ScSbS3 in C2/m by rev-vdW-DF2 => mean distance from Sc to its 5 nearest neighbours 2.634 Å